First-principles data

SOGGA run on L13 Pt3Cu finished: cell volume V = 112.4 Å³, number of formula units Z = 2, volume per atom = 14.05 Å³
HSEsol run on K2PtCl6-type Rb2HfCl6 finished: cell volume V = 1038 Å³, number of atoms in the cell = 36
DFT (LDA) run on intermetallic Mn7Co in Im-3m (remark: doubtful) finished: cell volume V (16 atoms) = 161.1 Å³
DFT (LDA) run on PdCuAsO in P4/nmm finished: cell volume V (Z = 2) = 126.0 Å³
DFT-r2SCAN run on Li6CdGe3Te2S8 in C2 finished: cell volume V = 898.0 Å³, number of formula units Z = 2
DFT-PBE run on ScInN2 (scandium indium nitride) in P3m1 finished: cell volume V = 61.76 Å³, number of formula units Z = 1
PET-MAD-S 1.6+D3(BJ) (machine-learned potential) run on AuCu2PSe4 in I-42m finished: cell volume V = 338.5 Å³, number of atoms in the cell = 16
DFT-r2SCAN run on In2PAs in Cm finished: cell volume V = 433.3 Å³, number of formula units Z = 4
DFT-PBEsol run on Ag2LiSbTe4 in I-42m finished: cell volume V (16 atoms) = 514.4 Å³
vdW-DF run on HfSSe in P3m1 finished: cell volume V (Z = 1) = 77.44 Å³, volume per atom = 25.81 Å³
DFT-PBEsol run on TiCoNi2 in Amm2 finished: cell volume V = 358.7 Å³, number of atoms in the cell = 32, volume per atom = 11.21 Å³
DFT-r2SCAN run on RbCaAu2As2 in P-3m1 finished: cell volume V = 157.2 Å³, number of atoms in the cell = 6
DFT-r2SCAN run on RaRhCuH6 in P213 finished: cell volume V (36 atoms) = 428.0 Å³
BEEF-vdW run on PtNi2Co3 in P4/mmm finished: cell volume V (Z = 1) = 72.23 Å³
DFT-r2SCAN run on Gd2YMg3Rh2Cu in Amm2 finished: cell volume V (18 atoms) = 376.2 Å³
r2SCAN+rVV10 run on CuP10 (copper phosphide) in P-1 finished: cell volume V = 889.7 Å³, number of atoms in the cell = 44